DFT results

At the DFT-HSE06 level, Sc2Pd2Pb (space group P4/mbm) (-1.5% biaxial strain in the (110) plane) (remark: doubtful) shows a density of states within about 0.2 eV of the Fermi level of 0.326 states/eV per atom.

According to HISS, hexagonal ordered Cu3In0.5Al0.5 (space group P-6m2, no. 187) has a density of states within about 0.2 eV of the Fermi level of 0.265 states/eV per atom.

At the DFT-HSE06 level, tetragonal yttrium platinum arsenide YPt5As (space group P4/mmm, no. 123) shows a density of states within about 0.2 eV of the Fermi level of 0.174 states/eV per atom.

At the WC level, NbPtAl2 (space group P4/mmm) (-0.75% uniaxial strain along [001]) shows a density of states within about 0.2 eV of the Fermi level of 0.437 states/eV per atom, a mean Fermi velocity of 4.463 10⁵ m/s, an energy relative to the unstrained cell of 0.099 meV/atom and a uniaxial stress, positive in tension of -0.323 GPa.

According to DFT-HSE06, rhombohedral palladium gold oxide PdAuO2 (space group R-3m, no. 166) has a density of states within about 0.2 eV of the Fermi level of 0.441 states/eV per atom and a mean Fermi velocity of 5.104 10⁵ m/s.

According to DFT-HSE06, tetragonal intermetallic LaSc2Ga2 (space group I4/mmm, no. 139) has a density of states within about 0.2 eV of the Fermi level of 0.499 states/eV per atom, a shear modulus (Hill average) of 40.33 GPa, a Young's modulus (Hill average) of 100.6 GPa, an elastic constant C11 of 89.45 GPa, an elastic constant C12 of 58.62 GPa and an elastic constant C13 of 40.27 GPa.

According to DFT (LDA), TaMo (space group Cmme) has a density of states within about 0.2 eV of the Fermi level of 0.680 states/eV per atom and a mean Fermi velocity of 5.994 10⁵ m/s.

According to rSCAN, Cr3As (space group Pm-3n) has a density of states within about 0.2 eV of the Fermi level of 0.763 states/eV per atom.

According to DFT-HSE06, the (10-10) surface of Ti10Sn7 (space group P-31m) (14.1 Å film) has a density of states within about 0.2 eV of the Fermi level of 0.657 states/eV per atom.

According to DFT-PBEsol, a (110)-oriented surface of tetragonal intermetallic CoPtNi2Al2 (space group P4mm, no. 99) (8.0 Å thick film) has a density of states within about 0.2 eV of the Fermi level of 0.784 states/eV per atom, a spin polarisation near the Fermi level of -29.46 % and a largest spin moment on one atom of 1.293 μB.

At the BEEF-vdW level, a (001)-oriented surface of tetragonal intermetallic Hf5Bi4 (space group I4/m, no. 87) (7.6 Å thick film) shows a density of states within about 0.2 eV of the Fermi level of 0.896 states/eV per atom.

According to AM05, orthorhombic intermetallic BaLa2Hg4 (space group Immm, no. 71) (same cell size and shape as BaSr2Hg4) has a density of states within about 0.2 eV of the Fermi level of 1.129 states/eV per atom.

At the r2SCAN+rVV10 level, a (10-10)-oriented surface of hexagonal palladium nickel germanide PdNiGe (space group P-62m, no. 189) (16.1 Å thick film) shows a density of states within about 0.2 eV of the Fermi level of 0.342 states/eV per atom.

According to HSEsol+SOC, purple plague (AuAl2) (space group Fm-3m, no. 225) has a density of states within about 0.2 eV of the Fermi level of 0.254 states/eV per atom and a mean Fermi velocity of 11.67 10⁵ m/s.

According to HISS, tetragonal intermetallic AgTaW2Mo4 (space group P4/mmm, no. 123) has a density of states within about 0.2 eV of the Fermi level of 0.457 states/eV per atom.

According to HISS, cubic intermetallic TaRhAgCu (space group F-43m, no. 216) has a density of states within about 0.2 eV of the Fermi level of 0.695 states/eV per atom and a mean Fermi velocity of 3.742 10⁵ m/s.